Simulation summary

tetragonal NiAu₂Zn₃ [P4/mmm]
functional: r2SCAN+SOC
volume of the unit cell: 85.21 Å³
number of formula units Z: 1

Pd2In3 [P-3m1]
functional: rev-vdW-DF2
volume of the unit cell (5 atoms): 102.9 Å³

Ga2SbP [P-4m2]
functional: PET-MAD-S 1.6 (machine-learned potential)
volume of the unit cell: 97.32 Å³
number of formula units Z: 1

orthorhombic Co₃Ga₂Sn₂ [Immm]
functional: r²SCAN
volume of the unit cell: 209.0 Å³
number of formula units Z: 2
volume per atom: 14.93 Å³

tetragonal InSe [I4/mmm]
functional: rev-vdW-DF2
volume of the unit cell: 201.4 Å³
number of atoms in the cell: 8

tetragonal HfTiO₄ [P-42₁m]
functional: MACE-MPA-0 (machine-learned potential)
volume of the unit cell (12 atoms): 140.2 Å³
volume per atom: 11.68 Å³

orthorhombic ZnGe₂O₅ [Cmcm]
functional: HSE06
volume of the unit cell (32 atoms): 340.8 Å³

orthorhombic VCr₂Fe₆ [Immm]
functional: PBEsol
remark: doubtful
volume of the unit cell (Z = 2): 199.4 Å³

tetragonal TiIr₂In [I4/mmm]
functional: PET-OMAD-S (machine-learned potential)
volume of the unit cell: 123.6 Å³
number of atoms in the cell: 8

monoclinic Ho₅BTe₄ [C2/m]
functional: r²SCAN
volume of the unit cell: 536.8 Å³
number of atoms in the cell: 20

tetragonal CuAlS₂ [I-42d]
functional: HSE06
volume of the unit cell (Z = 8): 623.7 Å³
volume per atom: 19.49 Å³

monoclinic WO₂ [P2₁/c]
functional: r²SCAN
volume of the unit cell (12 atoms): 133.1 Å³

monoclinic KI₂ [C2/m]
functional: PBEsol
volume of the unit cell: 617.7 Å³
number of formula units Z: 4

rhombohedral SrSi [R-3m]
functional: PBEsol
volume of the unit cell (hexagonal axes, Z = 6): 354.6 Å³

orthorhombic PdPtGeSi [Pmn2₁]
functional: PBEsol
volume of the unit cell (8 atoms): 123.1 Å³

trigonal TaSn₃S₄Se₄ [P3m1]
functional: HSE06+D3(BJ)
volume of the unit cell: 262.2 Å³
number of formula units Z: 1